When triclinic Ba3HfSe5 (barium hafnium selenide) [P-1] is calculated with r²SCAN, the theoretical density is 5.71 g/cm3, the energy above the convex hull of competing phases is 15 meV per atom and the cohesion energy is 4.92 eV atom⁻¹.
We ran r2SCAN+rVV10 on orthorhombic Ge2SiS6 [Ccce] and found that its theoretical density is 3.10 g/cm3, its energy above the convex hull of competing phases is 33 meV per atom and its cohesion energy is 3.97 eV atom⁻¹.
When orthorhombic Ti2GeSi3 [C2221] is calculated with LDA, the theoretical density is 5.03 g/cm3, the energy above the convex hull of competing phases is 21 meV per atom and the DOS at the Fermi level is 0.37 per eV per atom.
We ran r2SCAN+U on SnMoF6 [C2/m] and found that its theoretical density is 3.65 g/cm3.
When triclinic Li4In2Al2Se3S5 [P1] is calculated with PBEsol, the theoretical density is 3.299 g/cm3, the average nearest-neighbor distance ⟨d_NN⟩ is 2.358 Å, the lattice parameter a is 6.753 Å, the lattice parameter b is 6.771 Å, the lattice parameter c is 8.129 Å and the mean In-site bond distance (CN = 4) is 2.511 Å.
When Ca4Ni3PtGa2 [Cm] is calculated with r²SCAN, the theoretical density is 5.639 g/cm3, the average nearest-neighbor distance ⟨d_NN⟩ is 2.648 Å, the lattice parameter a is 6.787 Å, the lattice parameter b is 8.907 Å, the lattice parameter c is 6.793 Å and the angle between the a and c axes of the conventional cell is 105.8 degrees.
When amorphous Se0.54S0.31Ge0.08P0.07 is calculated with r2SCAN+rVV10 (remark: a learned potential made the glass), the mass per unit volume is 3.40 g/cm3.
We ran r2SCAN+rVV10 on rhombohedral TlBi3Te2I6 [R-3m] and found that its theoretical density is 5.98 g/cm3, its energy above the convex hull of competing phases is 80 meV per atom and its cohesion energy is 2.40 eV atom⁻¹.